Simulation summary

Q: What does r²SCAN+rVV10 give for the molybdenum selenide Mo₇Se₂₀ [P3]?
A: The total spin moment is 0.00 μB per formula unit.

Task: estimate the r²SCAN result for B₁₇Si₃Ti₁₀ [Cmcm].
Answer: magnetic moment 0.00 μB/formula unit

Task: estimate the PBE+U result for the chromium gold oxide Cr₂AuO₄ [Fd3̄m] (remark: another spin order may be lower).
Answer: magnetic moment per formula unit 5.00 μB

Q: What does r²SCAN give for Ba3FeTiN4 [Pnna] (remark: the magnetic order is undecided)?
A: The total magnetic moment is 4.00 μB per formula unit.

Task: estimate the r²SCAN result for the ruthenium aluminum boride Ru₂AlB₂ [Cmmm].
Answer: magnetic moment 0.00 μB/formula unit

Task: estimate the r²SCAN+rVV10 result for As₂Bi₂Cs₅In₂Rb [C2/m].
Answer: total spin moment 0.00 μB/formula unit

Task: estimate the rSCAN result for the cobalt tin antimonide Co₃Sn₂Sb [P4/mmm] (remark: another spin order may be lower).
Answer: net moment per formula unit 3.44 μB

Q: What does HSE06 give for Cl₂FHKV [Pmmm] (remark: another spin order may be lower)?
A: The net magnetic moment is 2.00 μB per formula unit.

Task: estimate the PBEsol result for the Pd-Co-Ni compound Pd₃Co₄Ni [Pm] (remark: another spin order may be lower).
Answer: magnetic moment 8.92 μB per formula unit

Q: What does LDA+U+SOC give for Cr2P [Fm-3m] (remark: another spin order may be lower)?
A: The magnetic moment is 6.23 μB per formula unit.

Task: estimate the revPBE result for the iron oxide Fe₄O₅ [Cmcm] (remark: in its own antiferromagnetic order).
Answer: total spin moment per formula unit 0.00 μB

Task: estimate the r²SCAN result for BaV2O5(SeO3) [Pnma].
Answer: magnetic moment 0.00 μB/formula unit

Q: What does r²SCAN give for BBa₂C₃N₃ [R3m]?
A: The magnetic moment per formula unit is 0.00 μB.

Q: What does r²SCAN give for the cobalt niobium oxide CoNb₂O₆ [P4₂/mnm]?
A: The net magnetisation is 0.00 μB per formula unit.

Q: What does r²SCAN give for the scandium palladium germanide Sc₃Pd₂₀Ge₆ [Fm3̄m]?
A: The magnetic moment is 0.00 μB per formula unit.

Task: estimate the r²SCAN result for the strontium manganese oxide SrMnO₃ [Pm3̄m] (remark: not the ground state).
Answer: total spin moment per formula unit 3.06 μB

Task: estimate the LDA result for the vanadium gallium germanide V₄GaGe₃ [I4/mcm].
Answer: magnetic moment 0.00 μB/formula unit

Q: What does PBEsol give for CsVAs2S7 [C2] (remark: another spin order may be lower)?
A: The total magnetic moment per formula unit is 1.63 μB.

Task: estimate the r²SCAN result for PbTaS2 [P-6m2].
Answer: net moment 0.00 μB/formula unit

Task: estimate the LDA result for the Rh-Co-Al compound RhCoAl₂ [P4/mmm].
Answer: magnetic moment 0.00 μB per formula unit

Q: What does r²SCAN+rVV10 give for AsLi₂SbTe₄ [Cm]?
A: The magnetic moment is 0.00 μB/formula unit.

Q: What does LDA give for the Ru-Rh-Co compound RuRhCo₆ [Pmm2] (remark: another spin order may be lower)?
A: The total spin moment is 8.90 μB/formula unit.

Task: estimate the HSE06 result for the hafnium cobalt nitride Hf₂CoN₂ [I4/mmm] (remark: doubtful).
Answer: magnetic moment 0.75 μB per formula unit

Q: What does r²SCAN+rVV10 give for BrClI₃Rb₅ [Imm2]?
A: The magnetic moment per formula unit is 0.00 μB.